Simulation summary

Calculations on monoclinic ZrGeSiN₄ (space group Cm, monoclinic) with PET-OMat-S+D3(BJ) (machine-learned potential) yield a conventional cell volume (28 atoms) of 308.3 Å³.
With PBEsol, we obtain for Cd3S2Te (space group Immm) a conventional cell volume (12 atoms) of 266.5 Å³.
With r2SCAN+rVV10, we obtain for Sb3AsTe3 (space group R-3m) a conventional cell volume (hexagonal axes, Z = 6) of 1284 Å³.
Calculations on rhombohedral Lu₄Ba₃O₉ (space group R3, rhombohedral) with mBEEF yield a conventional cell volume (hexagonal axes, 48 atoms) of 784.3 Å³ and a volume per atom of 16.34 Å³.
Calculations on orthorhombic RuMgO₄ (space group Cmcm, orthorhombic) with r2SCAN yield a conventional cell volume (24 atoms) of 310.3 Å³ and a volume per atom of 12.93 Å³.
With r2SCAN, we obtain for tetragonal OsTc₂Ta₂Zr (space group P4mm, tetragonal) a conventional cell volume (6 atoms) of 98.82 Å³.
Calculations on trigonal PtHf₂S₆ (space group P3̄m1, trigonal) with optB88-vdW yield a conventional cell volume (9 atoms) of 188.6 Å³.
With PBEsol, we obtain for hexagonal CoW (space group P6₃/mmc, hexagonal) a conventional cell volume of 152.9 Å³ and a number of formula units Z of 6.
Calculations on Ba2MgS2BrCl (space group I4mm) with rev-vdW-DF2 (remark: doubtful: the cell isn't fully relaxed) yield a conventional cell volume (Z = 2) of 408.4 Å³.
Calculations on orthorhombic InAgSeS (space group I2₁2₁2₁, orthorhombic) with HSEsol yield a conventional cell volume (Z = 4) of 406.4 Å³.
With r2SCAN, we obtain for trigonal Fe₅Na₂O₉ (space group P3̄m1, trigonal) a conventional cell volume of 204.5 Å³, a number of atoms in the cell of 16 and a volume per atom of 12.78 Å³.
With SCAN+rVV10, we obtain for trigonal Pb₂Sn₃Si₃ (space group P3m1, trigonal) a conventional cell volume (8 atoms) of 238.2 Å³.
Calculations on orthorhombic MgSr₂As₂ (space group Cmc2₁, orthorhombic) with PET-OMat-S (machine-learned potential) yield a conventional cell volume (20 atoms) of 586.4 Å³.
Calculations on triclinic NSe₂O (space group P1̄, triclinic) with r2SCAN+D3(BJ) yield a conventional cell volume of 310.9 Å³ and a number of formula units Z of 4.
With r2SCAN+rVV10, we obtain for triclinic lithium hydrogen carbonate (space group P1̄, triclinic) a conventional cell volume (12 atoms) of 113.8 Å³.
Calculations on monoclinic Al₂In₄NP₅ (space group Pm, monoclinic) with rev-vdW-DF2 yield a conventional cell volume (Z = 1) of 270.6 Å³.